DFT results

When wurtzite BeO (P63mc) is calculated with AM05, the volume of the conventional unit cell (4 atoms) is 27.64 Å³ and the volume per atom is 6.910 Å³.

When tetragonal Ni3Ca5 (I4/mcm) is calculated with revTPSS, the conventional cell volume (Z = 4) is 773.4 Å³ and the volume per atom is 24.17 Å³.

We ran DFT-PBEsol on monoclinic ordered CdAs0.75P1.25 (P2) and found that its cell volume is 273.3 Å³ and its number of atoms in the cell is 12.

We ran DFT-PBE on rhombohedral BiNaSe2 (R-3m) and found that its cell volume (hexagonal axes, 12 atoms) is 331.2 Å³ and its volume per atom is 27.60 Å³.

We ran DFT-r2SCAN on tetragonal Ni2RuW (I4/mmm) and found that its unit cell volume is 100.2 Å³, its number of atoms in the cell is 8 and its volume per atom is 12.53 Å³.

When hexagonal BeHfSi (P63/mmc) is calculated with DFT-PBEsol, the unit cell volume (6 atoms) is 82.80 Å³.

We ran SevenNet-l3i5 (machine-learned potential) on trigonal Zn2SSe (P3m1) and found that its conventional cell volume is 351.0 Å³, its number of formula units Z is 4 and its volume per atom is 21.94 Å³.

When cubic Ga2Ir6B (Fm-3m) is calculated with r2SCAN+rVV10, the unit cell volume (36 atoms) is 488.5 Å³.

When tetragonal Au2CdO4 (I41/a) is calculated with r2SCAN+rVV10, the unit cell volume is 350.3 Å³ and the number of formula units Z is 4.

When trigonal AlInSrF6 (P312) is calculated with rMS-RPBEl, the cell volume is 176.7 Å³, the number of formula units Z is 1 and the volume per atom is 19.63 Å³.

When H4NBr phase IV is calculated with PBE+D3, the cell volume V is 62.69 Å³ and the number of atoms in the cell is 6.

We ran DFT-r2SCAN on Bi4Mn3ScO12 (C2) and found that its unit-cell volume (Z = 2) is 508.0 Å³.

We ran SevenNet-l3i5 (machine-learned potential) on monoclinic trimagnesium diphosphide (C2/m) and found that its unit cell volume is 605.5 Å³ and its number of atoms in the cell is 30.

We ran r2SCAN+rVV10 on orthorhombic Sn2Cs2O3 (Pmmn) and found that its unit cell volume is 355.2 Å³, its number of atoms in the cell is 14 and its volume per atom is 25.37 Å³.

We ran MACE-MPA-0 (a learned potential that was trained on PBE), at its own relaxed structure and not DFT's on L12 PtFe3 (Pm-3m) and found that its unit cell volume (Z = 1) is 52.36 Å³.

When cubic SnAlTi6H2 (Fm-3m) is calculated with DFT-r2SCAN, the unit cell volume is 558.0 Å³ and the number of formula units Z is 4.